Calculated properties

With r2SCAN meta-GGA, we obtain for Cd3O2(SO4) in P-1 a Cd 4d orbital occupancy per atom of 9.9, a Cd 4d-band center vs. VBM (occupied states) of -6.35 eV, a S 3p orbital occupancy per atom of 1.2, a S 3p-band center vs. VBM (occupied states) of -7.02 eV, an O 2p orbital occupancy per atom of 5.1 and an O 2p-band center vs. VBM (occupied states) of -3.10 eV.
Calculations on C7H11Cl3O in P-1 with r2SCAN+rVV10 yield a C 2p orbital occupancy per atom of 2.8, a C 2p-band center vs. VBM (occupied states) of -4.72 eV, a H 1s orbital occupancy per atom of 0.7, a H 1s-band center vs. VBM (occupied states) of -4.76 eV, an O 2p orbital occupancy per atom of 4.6 and an O 2p-band center vs. VBM (occupied states) of -3.25 eV.
With r2SCAN meta-GGA, we obtain for Li2La2Ti3O10 (lithium lanthanum titanium oxide) in I4/mmm a La 5d orbital occupancy per atom of 1.1, a La 5d-band center vs. VBM (occupied states) of -2.66 eV, a La 4f orbital occupancy per atom of 0.2, a La 4f-band center vs. VBM (occupied states) of -1.60 eV, a Ti 3d orbital occupancy per atom of 2.0 and a Ti 3d-band center vs. VBM (occupied states) of -3.08 eV.
With r2SCAN meta-GGA, we obtain for La6CoRu2 intermetallic in P21/c a La 5d orbital occupancy per atom of 2.2, a DOS-weighted average of E − EF over occupied La 5d states of -1.74 eV, a La 4f orbital occupancy per atom of 0.2, a DOS-weighted average of E − EF over occupied La 4f states of -1.61 eV, a Co 3d orbital occupancy per atom of 7.9 and a DOS-weighted average of E − EF over occupied Co 3d states of -1.69 eV.
With r2SCAN meta-GGA, we obtain for La3ScIn4 intermetallic in P4/mmm an In 5s orbital occupancy per atom of 1.2, a DOS-weighted average of E − EF over occupied In 5s states of -5.50 eV, an In 5p orbital occupancy per atom of 2.1 and a DOS-weighted average of E − EF over occupied In 5p states of -1.79 eV.
Calculations on SrAu3 intermetallic in Pmmm with r2SCAN meta-GGA yield an Au 5d orbital occupancy per atom of 9.8 and a DOS-weighted average of E − EF over occupied Au 5d states of -4.27 eV.
Calculations on Ba4GdMn3O12 (barium gadolinium manganese oxide) in R-3m with r2SCAN+U yield a Ba 5p orbital occupancy per atom of 5.9, a DOS-weighted average of E − EF over occupied Ba 5p states of -10.67 eV, a Gd 5d orbital occupancy per atom of 1.4, a DOS-weighted average of E − EF over occupied Gd 5d states of -2.63 eV, a Gd 4f orbital occupancy per atom of 7.0 and a DOS-weighted average of E − EF over occupied Gd 4f states of -2.08 eV.
With r2SCAN meta-GGA, we obtain for Sr2CuTiS5 in Cmc21 a Cu 3d orbital occupancy per atom of 9.5, a DOS-weighted average of E − EF over occupied Cu 3d states of -2.54 eV, a Ti 3d orbital occupancy per atom of 2.5, a S 3p orbital occupancy per atom of 5.0 and a DOS-weighted average of E − EF over occupied S 3p states of -2.56 eV.
Calculations on CaMgSn intermetallic in P4/nmm with r2SCAN meta-GGA yield a Sn 5s orbital occupancy per atom of 1.7, a Sn 5s-band center vs. VBM (occupied states) of -7.50 eV, a Sn 5p orbital occupancy per atom of 4.5 and a Sn 5p-band center vs. VBM (occupied states) of -2.12 eV.
With r2SCAN meta-GGA, we obtain for CoRhAs (cobalt rhodium arsenide) in P4/nmm an As 4p orbital occupancy per atom of 3.5 and a DOS-weighted average of E − EF over occupied As 4p states of -5.41 eV.
Calculations on apatite-type strontium vanadate fluoride with r2SCAN meta-GGA yield a V 3d orbital occupancy per atom of 3.0, a V 3d-band center vs. VBM (occupied states) of -2.61 eV, an O 2p orbital occupancy per atom of 5.0, an O 2p-band center vs. VBM (occupied states) of -1.51 eV, a F 2p orbital occupancy per atom of 5.8 and a F 2p-band center vs. VBM (occupied states) of -2.29 eV.
With r2SCAN meta-GGA, we obtain for BaPdAuIn intermetallic in R3m an In 5s orbital occupancy per atom of 1.4, a DOS-weighted average of E − EF over occupied In 5s states of -5.89 eV, an In 5p orbital occupancy per atom of 2.5 and a DOS-weighted average of E − EF over occupied In 5p states of -2.73 eV.